DFT (PBE) gives BaCr(BO3)(CO3) (R3c) a cell volume (hexagonal axes) of 747.0 Å³, a number of atoms in the cell of 60 and a volume per atom of 12.45 Å³. r2SCAN+D3(BJ) gives ordered Ga0.75Al0.25As (P3m1) a volume of the unit cell of 180.8 Å³ and a number of atoms in the cell of 8. PET-MAD-S 1.6 (machine-learned potential) gives MgTa2Zr (P4mm) a volume of the unit cell (Z = 1) of 80.47 Å³ and a volume per atom of 20.12 Å³. MACE-MPA-0 (machine-learned potential) gives MgPtTiO4 (Imma) a volume of the conventional unit cell (28 atoms) of 339.4 Å³. DFT (PBEsol) gives Nb2Cr3Mo (R-3m) a unit cell volume (hexagonal axes, Z = 3) of 258.1 Å³. SOGGA gives Ba2ScBiO6 (R-3) a conventional cell volume (hexagonal axes) of 433.8 Å³, a number of formula units Z of 3 and a volume per atom of 14.46 Å³. DFT (PBE) predicts that CaGa2Sb2 (R-3m) has a cell volume V (hexagonal axes) of 432.1 Å³ and a number of formula units Z of 3. PET-OMAD-S (machine-learned potential) predicts that Hg2Cd2SeTe3 (Fmm2) has a unit cell volume of 1052 Å³ and a number of formula units Z of 4. PET-OMAD-S+D3(BJ) (machine-learned potential) gives AuI (F-43m) a cell volume V (Z = 4) of 249.9 Å³. DFT (PBEsol) gives Nb10MnRe (I4/mmm) a cell volume (24 atoms) of 399.4 Å³. r2SCAN meta-GGA gives KWB3O8 (P1) a unit cell volume of 188.9 Å³ and a number of atoms in the cell of 13. r2SCAN meta-GGA predicts that Hf2Ru3Sb2 (R3m) has a unit-cell volume (hexagonal axes, 21 atoms) of 380.1 Å³ and a volume per atom of 18.10 Å³. r2SCAN+rVV10 gives RbLi3Br4 (P6_3mc) a cell volume of 485.4 Å³ and a number of formula units Z of 2. r2SCAN meta-GGA predicts that Ta2V4C3 (P3m1) has a cell volume (Z = 1) of 106.7 Å³ and a volume per atom of 11.86 Å³. SevenNet-0 (machine-learned potential) gives Mg2Zn2TeSe3 (Cm) a unit cell volume of 428.7 Å³, a number of formula units Z of 2 and a volume per atom of 26.79 Å³. SevenNet-0+D3(BJ) (machine-learned potential) predicts that W2Mo2S5Se3 (Cm) has a unit-cell volume of 435.8 Å³ and a number of atoms in the cell of 24. r2SCAN meta-GGA gives BaSi2B2O8 (P-3) a cell volume V of 158.0 Å³ and a number of atoms in the cell of 13. PBE+D3(BJ) predicts that SnHfS2Se2 (P-3m1) has a volume of the unit cell of 139.6 Å³ and a number of atoms in the cell of 6. MACE-MPA-0 (machine-learned potential) predicts that HfZr3O8 (Pmm2) has a conventional cell volume of 139.8 Å³ and a number of formula units Z of 1. r2SCAN+U gives manganic phosphate (C2/c) a unit cell volume of 264.5 Å³ and a number of atoms in the cell of 24. r2SCAN meta-GGA gives CsNa4Au (I4/mcm) a cell volume V (24 atoms) of 1041 Å³ and a volume per atom of 43.39 Å³. SevenNet-0 (machine-learned potential) predicts that TaRe3 (P4/nmm) has a volume of the unit cell (8 atoms) of 126.1 Å³. DFT-LDA predicts that SnBiSbTe4 (R3m) has a conventional cell volume (hexagonal axes) of 667.9 Å³, a number of atoms in the cell of 21 and a volume per atom of 31.80 Å³. rev-vdW-DF2 gives Zr2SSe2Te (P3m1) a conventional cell volume (6 atoms) of 159.0 Å³ and a volume per atom of 26.50 Å³.